Calculated properties

[r²SCAN with HSE06 band edges] Lu3Ga5O12 (Ia-3d), F(O) defect, optimal growth conditions for forming the defect (remark: further charges may be stable): formation energy with Fermi level at valence band top (charge +1) = -2.73 eV, formation energy with Fermi level at valence band top (charge -1) = 7.63 eV
[r²SCAN with HSE06 band edges] Rb3PdH5 (P4/mbm), Pd(i) defect, at the chemical potentials of the host's decomposition phases (remark: further charges may be stable): formation energy with Fermi level at valence band top (charge +3) = 0.65 eV, formation energy with Fermi level at valence band top (charge +2) = -0.27 eV, formation energy with Fermi level at valence band top (charge +1) = 0.18 eV, formation energy with Fermi level at valence band top (charge 0) = 1.07 eV
[r²SCAN with HSE06 band edges] B2AsP (P-4m2), interstitial H, in the growth that favours it most: formation energy with Fermi level at valence band top (charge +1) = 2.33 eV, formation energy with Fermi level at valence band top (charge 0) = 3.00 eV, formation energy with Fermi level at valence band top (charge -1) = 4.59 eV
[r²SCAN with HSE06 band edges] scheelite-type BaMoO4, N(O) defect, optimal growth conditions for forming the defect: formation energy with Fermi level at valence band top (charge +3) = -2.55 eV, formation energy with Fermi level at valence band top (charge +2) = -1.37 eV, formation energy with Fermi level at valence band top (charge 0) = 2.75 eV, formation energy with Fermi level at valence band top (charge -1) = 5.30 eV
[r²SCAN with HSE06 band edges] Li4Ca(BO3)2 (Pnnm), Ca(Li) defect, Wyckoff site 4g, x = 0.17, y = 0.45, z = 0, growth conditions minimizing the defect's E_form: formation energy with Fermi level at valence band top (charge +1) = -3.00 eV, formation energy with Fermi level at valence band top (charge 0) = 2.64 eV, formation energy with Fermi level at valence band top (charge -1) = 8.42 eV
[r²SCAN with HSE06 band edges] Zn2SeS (P-4m2), Ce(Zn) defect, optimal growth conditions for forming the defect: formation energy with Fermi level at valence band top (charge +2) = 0.24 eV, formation energy with Fermi level at valence band top (charge +1) = 0.25 eV, formation energy with Fermi level at valence band top (charge 0) = 2.83 eV, formation energy with Fermi level at valence band top (charge -1) = 5.75 eV
[r²SCAN with HSE06 band edges] Ba3Si4P6 (P21/m), As(P) defect, site 2e, (x, y, z) = (0.1, 0.25, 0.41), μ limit with the lowest defect E_form: formation energy with Fermi level at valence band top (charge +2) = 0.83 eV, formation energy with Fermi level at valence band top (charge +1) = 0.36 eV, formation energy with Fermi level at valence band top (charge 0) = 0.00 eV
[r²SCAN with HSE06 band edges] ZnSe2O5 (Pbcn), Mg(Zn) defect, at the chemical potentials of the host's decomposition phases: formation energy with Fermi level at valence band top (charge 0) = -0.08 eV